Formula	Symmetry	Method	Result
ordered AgI0.5Cl0.5	P4/mmm	PET-OMAD-S (machine-learned potential)	volume of the unit cell (4 atoms) 95.20 Å³
InNbWN4	P3	r2SCAN	volume of the unit cell 1026 Å³; number of atoms in the cell 63; volume per atom 16.28 Å³
Ag2LiAsTe2Se2	C2	HSE06	volume of the unit cell (16 atoms) 451.2 Å³; volume per atom 28.20 Å³
AuCu3-type YSn3	Pm-3m	PET-MAD-S 1.6 (machine-learned potential)	volume of the unit cell 103.8 Å³; number of formula units Z 1
monoclinic TaTe2	C2/m	r2SCAN+D3(BJ)	volume of the unit cell (18 atoms) 477.5 Å³; volume per atom 26.53 Å³
La2AlGe	I-4m2	PBE	volume of the unit cell 447.0 Å³; number of atoms in the cell 16
Hf3TiIr2Al16	I4mm	PBEsol	volume of the unit cell 727.3 Å³; number of formula units Z 2
Sr3SnSe4	Pm-3m	MS0	volume of the unit cell (8 atoms) 243.0 Å³
6H-B Ba3NiSb2O9	-	PBE0	volume of the unit cell 415.8 Å³; number of formula units Z 2
2H-SiGe	-	PBEsol	volume of the unit cell 85.67 Å³; number of formula units Z 2
Fe3Rh7O15	P6_3/mcm	r2SCAN+U	volume of the unit cell (50 atoms) 557.0 Å³; volume per atom 11.14 Å³
ZrTaNb2Ge2	P4mm	r2SCAN+rVV10	volume of the unit cell (Z = 1) 105.9 Å³
ZnNi2O4	Fd-3m	PBEsol	volume of the unit cell 543.1 Å³; number of atoms in the cell 56
YAl2N3	Cmc2_1	PBEsol	volume of the unit cell (24 atoms) 296.7 Å³
LaRhGe	C2/m	PET-OMat-S (machine-learned potential)	volume of the unit cell (12 atoms) 269.9 Å³
InGaSe3	P6_3/mmc	optB88-vdW	volume of the unit cell (Z = 2) 262.1 Å³